LiIn₂ in #71 was studied in r2SCAN, for the best-conducting or the mean polarisation, where its E_pl of the lowest plasmon mode (best-conducting or average polarization) equals 11.20 eV.